DFT results

According to MACE-MPA-0 (machine-learned potential), LaY2RhPd2In3 [Amm2, #38] has a K_0 of 81 GPa. At the r2SCAN level, Ca2Ti6O11N2 [Cm] shows a K_0 of 135 GPa. According to r2SCAN+rVV10, NiSc6Br10 [P-1, #2] has a K_0 of 30 GPa. At the PBEsol level, LaAuGa [Imm2, #44] shows a K_0 of 83 GPa. According to r2SCAN, Ca2Cu2Ga [Immm] has a K_0 of 55 GPa. At the r2SCAN level, Ti4VN4 [I4/m] shows a K_0 of 226 GPa. At the r2SCAN+U level, Ni5VO4(BO3)2 [Pmc21, #26] shows a K_0 of 190 GPa. According to r2SCAN, Y4PtPSe2 [P2/m, #10] has a K_0 of 78 GPa. At the r2SCAN level, BaLaPd4Si4 [P4/mmm, #123] shows a K_0 of 72 GPa. At the r2SCAN level, Sc8HfP6 [R-3, #148] (at 1.5 GPa) shows a K_0 of 81 GPa. At the r2SCAN+rVV10 level, C2H8I2N4S2 [C2/c, #15] shows a K_0 of 15 GPa. According to r2SCAN, ZnCrO4 [Cmcm, #63] has a K_0 of 80 GPa. At the r2SCAN level, GdNiSn [Pnma, #62] shows a K_0 of 92 GPa. At the r2SCAN level, Mg2Si3O8 [C2/m] shows a K_0 of 195 GPa. At the PBEsol level, ordered Mg0.25Cd0.25Zn0.5Te [R3m, #160] shows a K_0 of 43 GPa. According to r2SCAN, Sc6In2N [Fm-3m, #225] has a K_0 of 81 GPa.